Simulation summary

crystal & symmetry & functional & optical dielectric constant (real part, 633 nm) & Im(ε) at 633 nm \\
\hline
B2 AuZn & Pm-3m & r2SCAN & -11 & 11 \\
V3C2 & Cmcm & r2SCAN & 0.94 & 24 \\
YRhAl$_3$ & Pnma & r2SCAN & -3.9 & 13 \\
HfZrBiAs & P6$_3$mc & r2SCAN & 7.1 & 17 \\
ThOsSi3 & I4mm & r2SCAN & 9.7 & 27 \\
InW3Te3 & P63/m & r2SCAN+rVV10 & 21 & 15 \\
Ca$_3$Pt$_3$Si & C2/m & r2SCAN & -2.8 & 13 \\
Y5Pt3 & P63/mcm & r2SCAN & -6.0 & 19 \\
γ′-Co$_4$N & - & r2SCAN & -3.4 & 20 \\
MgInSn3 & Ama2 & r2SCAN & -5.2 & 37 \\
MnCoPdAl & F$\bar{4}$3m & r2SCAN & 7.3 & 22 \\
CrNiIr$_2$ & I4/mmm & r2SCAN & -4.1 & 32 \\
Pt$_3$Sn$_4$ & C2/m & r2SCAN & -0.43 & 25 \\
ScTaC & Pmmn & r2SCAN & -2.2 & 16 \\
CaMg$_5$Pd$_2$ & Immm & r2SCAN & -15 & 7.3 \\
Ca$_2$Pd$_4$InSi$_3$ & P$\bar{4}$m2 & r2SCAN & -10 & 13 \\
Pt$_3$In$_2$As & Cmcm & r2SCAN & -6.1 & 13 \\
Sc$_6$AsS$_5$ & C2/m & r2SCAN & -2.8 & 2.2 \\
MgAu$_2$Zn$_2$ & I4/mmm & r2SCAN & -24 & 16 \\
Ba$_3$Au$_2$ & R$\bar{3}$m & r2SCAN+rVV10 & -8.6 & 7.6 \\
Mg$_5$Rh$_6$In & Immm & r2SCAN & -4.6 & 13 \\
MgCo$_4$In & F$\bar{4}$3m & r2SCAN & -13 & 15 \\
SrPdZn2 & R3m & r2SCAN & -9.9 & 5.4 \\
Mg4Pd5Bi4 & R3m & r2SCAN & 3.2 & 8.4 \\
Zn$_7$Al$_5$ & C2/m & r2SCAN & -47 & 27 \\
Sc$_4$MgSnC$_2$ & P$\bar{6}$m2 & r2SCAN & -1.3 & 13 \\
ordered BaSn$_{0.5}$Ge$_{0.5}$ & Amm2 & r2SCAN & 10 & 15 \\
MgAg3Zn2 & P4/mmm & r2SCAN & -11 & 5.2 \\
Ag6Al & R-3 & r2SCAN & -17 & 3.6 \\
TaRh2Te6 & C2/m & r2SCAN+rVV10 & 3.7 & 17 \\
Rh$_5$Pt$_3$ & Cmmm & r2SCAN & -31 & 28 \\
BaSr$_2$AsN & P4/mmm & r2SCAN+rVV10 & 9.8 & 4.7 \\